DFT results

Compound  Space group  Case  Method  Remark  Result
Ba2Sb2O7  Imma  (110) surface, ending in half a plane of O over O and 2 O, from the bulk band edges  HSE06 hybrid DFT  -  surface electron affinity 4.02 eV
Cs16K2O17Ti4  P-1, No. 2  -  r2SCAN meta-GGA  -  E_f -2.12 eV/atom
CoCuPtS4  Imma, No. 74  mobile holes (h⁺)  r2SCAN+SOC  The undoped crystal's own electrons and holes change the coefficient by 10 μV/K or more up to 10¹⁹ per cm³ at 600 K and up to 10²⁰ at 900 K, and the second set's often at heavier doping and lower temperature too. Those values, of which some even have their sign reversed, hang on the gap, and on giving electrons and holes the same relaxation time. r2SCAN usually makes a gap too narrow. HSE06 gives these bands a gap of 1.16 eV  Seebeck coefficient S at room temperature and doping concentration 1e+18 cm⁻³ 660 μV/K; Seebeck coefficient S at room temperature and doping concentration 1e+19 cm⁻³ 462 μV/K; Seebeck coefficient S at room temperature and doping concentration 1e+20 cm⁻³ 276 μV/K; Seebeck coefficient S at room temperature and doping concentration 1e+21 cm⁻³ 139 μV/K
CdZnTe2  P3m1  -  r2SCAN meta-GGA  -  ordinary index of refraction no (E ⊥ c) 2.728; refractive index nc (E ∥ c) 2.774
D03 Ta3W  Fm-3m, No. 225  -  r2SCAN meta-GGA  -  bulk elastic modulus 229 GPa
Ti3NiIr2InAl2  Amm2  -  r2SCAN meta-GGA  -  principal EFG component Vzz at the Ni site 0.60 ×10²¹ V/m²; EFG asymmetry parameter η at the Ni site 0.34; absolute value of eQV_zz/h at the nickel nucleus 2.34 MHz; highest nuclear quadrupole resonance frequency of nickel 1.19 MHz; principal EFG component Vzz at the In site 9.14 ×10²¹ V/m²; EFG asymmetry parameter η at the In site 0.35
Li4NH  I41/a  -  r2SCAN shifted to the HSE06 gap  -  real part of the refractive index at 589 nm with the electric field perpendicular to c 2.26; index of refraction along c at a wavelength of 589 nm 2.11
Ca2MgZnN  P4/mmm  -  r2SCAN meta-GGA  -  magnetic moment 0.00 μB/atom
AlCuLa  P-62m, No. 189  -  r2SCAN meta-GGA  -  ωp 2.36 eV; √⟨v_F²⟩ 2.88 ×10⁵ m/s; electrical resistivity times electron MFP 28.8 ×10⁻¹⁶ Ω m²; min. plasma freq. 1.92 eV; largest principal plasma frequency 3.05 eV; best-axis ρλ 16.4 ×10⁻¹⁶ Ω m²
C13H10ClNO3S  P-1, No. 2  -  r2SCAN+rVV10  -  energy above the hull (EAH) 286 meV per atom; cohesive energy (E_coh) 5.06 eV/atom; ρ_calc 1.65 g/cm^3
LaNbPt2Ta  I-4m2, No. 119  -  DFT (PBEsol)  -  mean density of states in a window of roughly ±0.2 eV centred on EF 1.338 states/eV per atom
Na2BaOsO5  Immm  -  HSE06 hybrid DFT  -  magnitude of the largest Os magnetic moment within atomic spheres 0.83 μB
BrHIY  P6_3mc, No. 186  +2% uniaxial deformation along [0001]  DFT-LDA  without LO-TO splitting  highest phonon wavenumber at q = 0 (without LO–TO splitting) 1081 cm-1
F4Nb  I4/mmm, No. 139  evaluated at temperature T = 300 K  r2SCAN+rVV10  -  median speed of heat-carrying phonons along the highest-κ direction 3.6 km s⁻¹; median heat-carrier lifetime in the most thermally conductive direction 1.1 ps
AgInSe3Zn  Cm, No. 8  -  r2SCAN and r2SCAN+rVV10  -  total (electronic + ionic) dielectric constant 10.8
ordered spinel Li2MgMn3O8  -  -  r2SCAN+U  -  minimum manganese–oxygen bond distance d_min 1.88 Å; minimum lithium–oxygen bond distance d_min 1.94 Å; minimum magnesium–oxygen bond distance d_min 2.07 Å